Computed values

| compound | symmetry | theory | remark | result |
|---|---|---|---|---|
| orthorhombic La-Ni-Au compound LaNiAu$_{2}$ | No. 63 | DFT (r2SCAN) | - | imaginary part of the interband dielectric function at 3 eV 12; imaginary part of the interband dielectric function at 5 eV 7.2 |
| PdCu3 on 3C-SiC(001) | - | DFT (r2SCAN) | - | interface energy E$_{int}$ 1.40 J/m² |
| hexagonal ordered Ta$_{3}$Ga$_{0.5}$Al$_{0.5}$ | No. 187 | MACE-MPA-0 (machine-learned potential) | - | atomic volume 17.4 A^3/atom |
| monoclinic lithium vanadium selenide LiVSe$_{3}$ | No. 8 | DFT-PBEsol | without LO-TO splitting | highest Γ-point phonon frequency 411 cm^-1 |
| orthorhombic cesium telluride Cs$_{2}$Te$_{2}$ | No. 55 | r²SCAN+rVV10 | - | atomic volume 43.8 A^3/atom |
| C8H14Cl4CuN4S2 | P-1 | r²SCAN+rVV10 | - | electric field gradient V$_{zz}$ at Cu -14.2 ×10²¹ V/m²; η$_{Q}$(Cu) 0.12; Cu NQCC (absolute value) 75.7 MHz; maximum copper nuclear quadrupole resonance (NQR) frequency 37.9 MHz |
| rhombohedral lanthanum thorium oxide La$_{2}$Th$_{5}$O$_{13}$ | No. 160 | DFT (r2SCAN) | - | 5d-projected electron count per La site in the occupied bands 1.2; normalized first moment of the occupied La 5d projected density of states about the VBM -2.07 eV; 4f-projected electron count per La site in the occupied bands 0.2; normalized first moment of the occupied La 4f projected density of states about the VBM -1.17 eV; 6d-projected electron count per Th site in the occupied bands 1.3; normalized first moment of the occupied Th 6d projected density of states about the VBM -2.70 eV |
| monoclinic nickel antimonide Ni$_{5}$Sb$_{2}$ | No. 12 | DFT (r2SCAN) | - | unscreened Drude plasma energy 4.29 eV; smallest principal Drude plasma energy ħω_p 3.84 eV; plasmonic figure of merit −ε′/ε″ at 633 nm 0.32; solar absorptance at zero transmittance 41 %; daylight transmittance of a 10 nm film 37 %; average interband ε₂ between 800 and 2500 nm 29 |